compound & space group & case & method & remark & result \\
\hline
alpha-PbO2-type germanium oxide & - & Cu incorporated on the Ge sublattice, 1 in every 8 substituted & r2SCAN+D3(BJ)-ATM & - & substitutional energy 5.52 eV \\
Fe2Co4AlIn & P4/nmm & - & SevenNet-l3i5 (machine-learned potential) & - & softest optical mode frequency at q = 0 (negative if unstable) 75.29 cm⁻¹ \\
K2SBr3Cl3 & Fmm2 & - & PBEsol & - & m_e* 0.38 m_e \\
Sr2InBiN & P4/mmm & - & r2SCAN+rVV10 & - & absorption cross section per unit volume of a small sphere in water from 400 to 700 nm 18 μm²/μm³; absorption cross section per unit volume of a small sphere in water from 700 to 1350 nm 5.3 μm²/μm³ \\
Mn2Se3S & Pm & evaluated at temperature T = 600 K & r2SCAN+rVV10 & - & median speed of heat-carrying phonons along the lowest-κ direction 0.88 km/s; median heat-carrier lifetime in the least thermally conductive direction 15 ps \\
Fe3Cu2Co2 & C2/m & constrained to the Ru3Cu2Co2 lattice & r²SCAN & - & calculated VBM–CBM gap 0.00 eV \\
CdPoI & C2/m & - & r2SCAN+rVV10 & - & hole density-of-states effective mass 0.85 m_e; VB effective density of states at room temperature 2e+19 cm⁻³; energy separation between the two highest valence bands 0.81 eV \\
Hf3Cu4Si4(100) & Immm & outermost layer Hf3Cu4Si4, subsurface Hf3Cu4Si4 & r²SCAN & - & specific surface energy 1.97 J/m^2 \\
a-Al2MgO4 & - & Si incorporated on the Al site & HSE06 & this method missed its lab check; a learned potential made the glass; only 2 of 6 sites gave a value & σ of the vertical level E − E_V over sites, q = 0 → +1 0.45 eV \\
Hf4CoNiP2 & Pm & - & r²SCAN & - & average net Bader charge per Hf atom 1.54 e; average net Bader charge per Co atom -1.43 e; average net Bader charge per Ni atom -1.38 e; average net Bader charge per P atom -1.67 e \\
CdSbI & P2_1/m & - & r2SCAN+rVV10 & - & Pugh ratio (K/G) 1.48; longitudinal wave speed c_L 2.22 km/s; sound velocity v_T (shear mode) 1.33 km/s; Debye sound velocity v_D 1.47 km/s; T_D 130 K; minimum phonon thermal conductivity 0.24 W/(m K) \\
Nb4FeCo & I422 & - & r²SCAN & - & electric field gradient V_zz at Nb -4.66 ×10²¹ V/m²; asymmetry parameter η of the Nb EFG tensor 0.87; size of the Nb NMR quadrupolar coupling C_Q 36.1 MHz; highest Nb NQR frequency 5.63 MHz; electric field gradient V_zz at Fe 0.32 ×10²¹ V/m²; asymmetry parameter η of the Fe EFG tensor 0.00 \\
hcp Al & P63/mmc & +1.6% uniaxial strain along [0001] & GW (G0W0 from PBEsol) & doubtful: the k-mesh, or the interpolation on it, may be too coarse & D(E) averaged from about 0.2 eV below to about 0.2 eV above E_F 0.417 states/eV per atom \\
Mg3WN4 & Pmn2_1 & - & r²SCAN & - & ion-clamped dielectric constant (r²SCAN) 4.57 \\
Ca2Bi2Se5 & P-3m1 & Bi on Se's site, site 2d at 1/3 2/3 0.41 & r2SCAN+rVV10 with HSE06 band edges & further charges may be stable & luminescence band width at room temperature for capture of an electron by the defect with charge 0 0.24 eV \\
Cs2NiO2 & I4/mmm & - & r2SCAN+U & - & enthalpy of formation -1.26 eV/atom \\
Sc2GaN & R-3m & - & r²SCAN & - & superconducting T_c for a Coulomb pseudopotential of 0.10 1.9 K; superconducting T_c for a Coulomb pseudopotential of 0.16 0.59 K \\
CuCrO3 & Im-3 & - & r2SCAN+U & - & calculated VBM–CBM gap 0.00 eV \\
ZrPdIn & P-62m & - & r²SCAN & - & interband imaginary permittivity ε″ at 3 eV 14; interband imaginary permittivity ε″ at 5 eV 11 \\
silver plumbite (Ag2PbO2) & C2/c & (31-2) surface plane, outermost layer a half layer of Ag, subsurface O, from the bulk band edges & r²SCAN & - & surface ionization energy 5.15 eV \\
TlCu2Br3 & Cmcm & - & HSE06 & - & calculated minimum direct band gap 3.33 eV; calculated band gap with SOC 2.93 eV; calculated direct band gap with SOC 3.13 eV \\
YNi3Ga2 & P6/mmm & - & r²SCAN & - & phonon cutoff energy 40 meV \\
ScSe2 & C2/m & - & HSE06 + spin-orbit coupling & - & Seebeck coefficient S of the undoped material in its most conductive direction at 600 K 387 uV/K; Seebeck coefficient S of the undoped material in its most conductive direction at 900 K -190 uV/K; thermopower S at 600 K (undoped, direction of second-highest electrical conductivity) -221 uV/K; thermopower S at 900 K (undoped, direction of second-highest electrical conductivity) 276 uV/K; S (undoped, third-best conducting axis, 600 K) -428 uV/K; S (undoped, third-best conducting axis, 900 K) -313 uV/K \\
Ca2Pt2Al & C2/c & Pt 4f7/2 core level & HSE06 & - & binding energy relative to the Fermi level 70.58 eV \\